| Crystal | Symmetry | Theory | Result |
|---|---|---|---|
| CdMg2O3 | Immm | GGA-PBEsol | cell volume V (12 atoms) 128.9 Å³ |
| AgCu2In | F-43m | GGA-PBEsol | volume of the conventional unit cell 242.2 Å³; number of formula units Z 4; volume per atom 15.14 Å³ |
| Ag2BiCl6K | R-3 | PET-MAD-S 1.6 (machine-learned potential) | volume of the conventional unit cell (hexagonal axes) 928.8 Å³; number of atoms in the cell 30 |
| F5HfK | P-1 | r²SCAN | unit-cell volume (Z = 2) 218.3 Å³ |
| Be2MgTe5Zn2 | P2221 | r2SCAN+rVV10 | unit-cell volume 1064 Å³; number of formula units Z 4 |
| BeLiN | P63/mmc | r2SCAN+rVV10 | unit-cell volume 45.90 Å³; number of atoms in the cell 6 |
| MgGa3 | Pm-3m | r²SCAN | unit cell volume (Z = 1) 71.37 Å³; volume per atom 17.84 Å³ |
| LaHBr | R-3m | r2SCAN+D4 | unit cell volume (hexagonal axes) 440.5 Å³; number of atoms in the cell 18 |
| CHfN2Zr2 | I4/mmm | GGA-PBEsol | conventional cell volume (Z = 2) 143.5 Å³; volume per atom 11.96 Å³ |
| In2LuY3Zn2 | I4mm | r²SCAN | cell volume V 384.4 Å³; number of formula units Z 2 |
| TiFeIrGe | F-43m | r²SCAN | unit cell volume (Z = 4) 217.8 Å³ |
| Al2HfZr5 | Pbam | r²SCAN | conventional cell volume 333.3 Å³; number of formula units Z 2 |
| CHf2In MAX phase | - | r²SCAN | unit cell volume 140.7 Å³; number of formula units Z 2; volume per atom 17.59 Å³ |
| CuK2Sb | Cmcm | r2SCAN+rVV10 | cell volume V (Z = 4) 506.6 Å³; volume per atom 31.66 Å³ |
| AsGa2In2P3 | Cmm2 | r²SCAN | unit cell volume (16 atoms) 376.0 Å³ |
| K4ZnSb2 | R-3m | r2SCAN+D4 | unit cell volume (hexagonal axes, Z = 3) 888.0 Å³ |
| AlGaS2Se | Cmc21 | MACE-MPA-0+D3(BJ) (machine-learned potential) | unit cell volume (20 atoms) 419.8 Å³ |
| Au5Si | P-62m | r2SCAN-L | unit cell volume 106.6 Å³; number of atoms in the cell 6 |
| CoF3Rb | Pm-3m | AM05 | volume of the unit cell (5 atoms) 69.10 Å³; volume per atom 13.82 Å³ |
| rock-salt BrLi | Fm-3m | SCAN | cell volume 163.3 Å³; number of atoms in the cell 8; volume per atom 20.41 Å³ |
| CuLu2O6Sc | P-1 | GGA-PBEsol | cell volume V (Z = 1) 116.6 Å³; volume per atom 11.66 Å³ |
| LaNiSi | I41md | rev-vdW-DF2 | volume of the conventional unit cell 242.3 Å³; number of formula units Z 4; volume per atom 20.20 Å³ |
| La2LuO6Sc | P-6m2 | HSE | unit cell volume (10 atoms) 155.8 Å³ |
| NbTa2W3 | P2/m | GGA-PBEsol | cell volume V 98.81 Å³; number of atoms in the cell 6 |